[rev-vdW-DF2] CsNa2BN2 (I4/mmm): average electron effective mass = 0.36 m_0
[r2SCAN+rVV10 with HSE06 band edges] C14H11LiO4 (P-1), O-site N, 2i, frac. coords. 0.47 0.93 0.12, atomic μ fixed by the host's decomposition phases: charge-state +1 formation energy (EF at the VB maximum) = 3.21 eV, charge-state 0 formation energy (EF at the VB maximum) = 2.67 eV, charge-state -1 formation energy (EF at the VB maximum) = 4.83 eV
[LDA (VWN)] LaPdSi (P-6m2), uniaxially strained by +2.4% along [1-100], zero transverse strain: average DOS within approximately ±0.2 eV of the Fermi level = 0.815 states/eV per atom, mean magnitude of the group velocity on the Fermi surface = 3.544 10⁵ m/s
[r²SCAN] Ho2Ni3Si5 (Ibam): Ho-5d N(EF) per eV per Ho atom = 0.28, Ni-3d N(EF) per eV per Ni atom = 0.25, Si-3p N(EF) per eV per Si atom = 0.16
[r²SCAN] Be13Pr (Fm-3c): compression modulus = 110 GPa
[HSE] wurtzite zinc monoxide, interstitial Zn neighboring Zn-site Ag: total spin moment for q = +1 = 0 μ_B
[r2SCAN+rVV10] NbO(N2H6)F5·H2O (Pnma): O 2p orbital occupancy per atom = 4.9, normalized first moment of the occupied O 2p projected density of states about the VBM = -1.55 eV, F 2p orbital occupancy per atom = 5.6, normalized first moment of the occupied F 2p projected density of states about the VBM = -2.05 eV
[r2SCAN+rVV10] Ni2SbTe (P-3m1): N(EF) = 0.58 per eV per atom
[HSE] Cu2S (P43212): theoretical minimum direct energy gap = 1.94 eV [measured: Cu2S (γ): smallest direct gap 1.83 eV (film, 300 K, transmission and reflection)]
[r²SCAN] Cs2Mg(H2P2O7)2·2H2O (P-1) (remark: without LO-TO splitting): highest Γ-point phonon frequency = 3529 cm-1
[r²SCAN] FIN2Sr4 (R-3m): principal EFG component Vzz at the N site = 1.17 ×10²¹ V/m², EFG asymmetry parameter η at the N site = 0.00, N quadrupolar coupling magnitude = 0.576 MHz, max. NQR freq. (N) = 0.432 MHz, principal EFG component Vzz at the I site = 22.2 ×10²¹ V/m², EFG asymmetry parameter η at the I site = 0.00
[r²SCAN] AgPd3Sn4Y2 (P-4m2): principal EFG component Vzz at the Y site = 3.70 ×10²¹ V/m², EFG asymmetry parameter η at the Y site = 0.07, principal EFG component Vzz at the Ag site = -0.25 ×10²¹ V/m², EFG asymmetry parameter η at the Ag site = 0.00
[AM05] N2OTi2 (Cmc21): relative permittivity εr (electronic contribution, averaged over directions) = 6.053, zero-frequency electronic refractive index (directional average) = 2.460
[r²SCAN] GaNiPt2 (P4/mmm): enthalpy of formation = -0.47 eV per atom
[HSE] glassy SiNO (atomic ratio Si:N:O = 36.4:18.2:45.5), Si-site Pt (remark: this method missed its lab check in oxides; a learned potential made the glass; HSE06 spreads holes too much in silica): SD of vertical charge transition level from E_VBM across defect sites (q: 0 → -1) = 0.46 eV, SD of vertical charge transition level from E_VBM across defect sites (q: -1 → -2) = 0.76 eV, SD of vertical charge transition level from E_VBM across defect sites (q: -2 → -1) = 0.51 eV
[r2SCAN+U shifted to the HSE06 gap] Sr2NiUO6 (P21/c): refractive index n (λ → ∞) = 2.06, optical dielectric constant = 4.25, refractive index at a wavelength of 589 nm = 2.12, Δn(λ → ∞) = 0.013, birefringence (λ = 589 nm) = 0.014, constringence = 26
[r²SCAN] DyAgSe2 (I41md) (remark: 4f levels left out): energy above hull (E_hull) = 37 meV/atom, crystal density = 7.23 g/cm^3 [measured: density 7.29 g/cm³ (tetragonal, AgYbS2 type, X-ray)]
[HSE06 + SOC] AgCuAl2S4 (I-42m), holes: maximum power factor divided by relaxation time at 300 K = 11 ×10¹⁰ W/(m K² s), maximum power factor divided by relaxation time at 600 K = 37 ×10¹⁰ W/(m K² s), maximum power factor divided by relaxation time at 900 K = 53 ×10¹⁰ W/(m K² s)
[r2SCAN+rVV10] film of face-centered cubic Au (111) on hexagonal Ti (0001): ideal work of separation = 4.50 J/m^2, closest atomic contact across the interface = 2.75 Å, ΔΦ (Au relative to Ti) = 0.52 eV
[r2SCAN with HSE06 band edges] Ru2Si in contact with c-BN (110) (remark: this method failed its lab check): φBn = 3.05 eV, φBp = 2.73 eV
[r²SCAN] Au4GaLa2Si3 (P-4m2): V/N = 19.9 A^3/atom
[r²SCAN] CuGdO2 (I41/amd): crystal density = 6.89 g/cm^3, energy above the lowest-energy combination of other phases = 111 meV/atom, E_coh per atom = 5.81 eV per atom
[r²SCAN] Heusler AlMnPd2 (Fm-3m): Re εr at 633 nm wavelength = -5.5, absorptive part ε2 of the complex permittivity for 633 nm light = 7.1
[r2SCAN+rVV10] K2MnPo2 (Ibam): net spin moment = 0.00 μB per atom